{"compound": "BaAgAlF6", "space_group": "P312", "method": "r2SCAN meta-GGA", "bulk modulus B0 [GPa]": 58}
{"compound": "hexagonal MgTi2B6", "space_group": "P6/mmm", "method": "HSE06 hybrid DFT", "bulk modulus B0 [GPa]": 230}
{"compound": "orthorhombic HoAsSe", "space_group": "Pnma", "method": "r2SCAN meta-GGA", "bulk modulus B0 [GPa]": 82}
{"compound": "tetragonal MgTiCu2", "space_group": "P4/mmm", "method": "PET-OMat-S (machine-learned potential)", "bulk modulus B0 [GPa]": 87}